BaSrScNbO6 [P42/m, no. 84] was studied in DFT-HSE06, where its magnetic moment equals 0.00 μB per formula unit.

Within r2SCAN+rVV10, K2BeSnTe4 [I-42m] is found to have a net moment of 0.00 μB/formula unit.